We ran optB88-vdW on C40 chromium disilicide (space group P6_222) and found that its volume of the conventional unit cell (9 atoms) is 108.1 Å³.
When IrCuSi2 (iridium copper silicide) (space group P-6m2) is calculated with DFT (r2SCAN), the unit cell volume (Z = 1) is 58.76 Å³ and the volume per atom is 14.69 Å³.
We ran DFT (PBEsol) on La2Rh4FeBi3 (space group P-4m2) (remark: not the ground state) and found that its cell volume is 214.4 Å³ and its number of atoms in the cell is 10.
When Na4CrO5 (sodium chromium oxide) (space group P1) is calculated with r²SCAN+U, the cell volume V (Z = 2) is 288.8 Å³ and the volume per atom is 14.44 Å³.